Simulation summary

cubic Laves phase Co₂Gd was studied in r²SCAN, where its average binding energy E_b of H in the voids of the host lattice equals 0.32 eV per atom, its volume expansion upon H insertion equals 25.6 %, its hydrogen atoms accommodated per host formula unit equals 4, its energy above competing phases after full H insertion equals 167 meV atom⁻¹ and its average binding energy E_b of the hydrogen filling the structure equals 0.32 eV.
Within r²SCAN+rVV10, Ir₂Ru₂NdB₄ (P4̄, no. 81) (wavelength: 633, thickness: 10) is found to have a minimum plasma energy over polarizations of 1.30 eV, an intermediate-to-maximum principal plasma frequency ratio of 0.32, a reflectance at 633 nm of 49 %, a −ε_1/ε_2 at 633 nm of 0.00, a CIELAB lightness of 76 and an a* of 0.00.